First-principles data

CaMg2Si2 (P4/mmm, No. 123) by r2SCAN meta-GGA → cell volume V (5 atoms) 106.4 Å³
ordered Hf0.5Zr0.5N (P4/mmm, No. 123) by PET-MAD-S 1.6 (machine-learned potential) → volume of the conventional unit cell (4 atoms) 47.56 Å³, volume per atom 11.89 Å³
ZnCd5O6 (R32, No. 155) by OFR2 → unit cell volume (hexagonal axes, Z = 3) 529.0 Å³
Sc3SbP (Pmmn, No. 59) by r2SCAN meta-GGA → unit cell volume (10 atoms) 218.4 Å³